Li4PdCdAl2 (#160)
functional: PET-OMAD-S (machine-learned potential)
volume of the conventional unit cell (hexagonal axes): 361.5 Å³
number of formula units Z: 3

YPt2B2C (I4/mmm)
functional: r²SCAN+rVV10
volume of the conventional unit cell (12 atoms): 153.1 Å³

C14H12ClNO3 (#2)
functional: r²SCAN+rVV10
volume of the conventional unit cell (Z = 2): 589.0 Å³

Pd2NiSn4 (#166)
functional: PET-OMat-S (machine-learned potential)
volume of the conventional unit cell (hexagonal axes): 438.0 Å³
number of atoms in the cell: 21

Y5Au2 (C2/c)
functional: r²SCAN
volume of the conventional unit cell (28 atoms): 793.2 Å³

B5PAs3Sb (#160)
functional: vdW-DF3-opt2
volume of the conventional unit cell (hexagonal axes): 428.3 Å³
number of formula units Z: 3
volume per atom: 14.28 Å³

Mg2Cu (#180)
functional: EAM (force field)
remark: doubtful: it relaxed to a cell whose proportions differ from the given one's by over 8%
volume of the conventional unit cell (Z = 6): 352.8 Å³

Sr8Au2In (#12)
functional: r²SCAN
volume of the conventional unit cell (22 atoms): 873.0 Å³
volume per atom: 39.68 Å³

Gd3InN (#221)
functional: GGA-PBE
volume of the conventional unit cell: 116.6 Å³
number of atoms in the cell: 5
volume per atom: 23.32 Å³

BaSrTl4O4 (P2/m)
functional: vdW-DF3-opt1
volume of the conventional unit cell: 212.7 Å³
number of formula units Z: 1

BaAl (I4/mmm)
functional: GGA-PBEsol
volume of the conventional unit cell (16 atoms): 516.5 Å³

Ge3Sn4C3 (#160)
functional: PET-MAD-S 1.6 (machine-learned potential)
volume of the conventional unit cell (hexagonal axes, 30 atoms): 579.2 Å³
volume per atom: 19.31 Å³

C5H14AsF3O2P2 (P-1)
functional: r²SCAN+rVV10
volume of the conventional unit cell: 507.1 Å³
number of atoms in the cell: 54

Y3PdIn5 (#189)
functional: r²SCAN
volume of the conventional unit cell: 216.1 Å³
number of formula units Z: 1

beryllium (Be) (#194)
functional: LAK
volume of the conventional unit cell: 15.85 Å³
number of atoms in the cell: 2
volume per atom: 7.924 Å³

MgNiF5 (#15)
functional: r²SCAN+U
volume of the conventional unit cell (Z = 4): 322.0 Å³
volume per atom: 11.50 Å³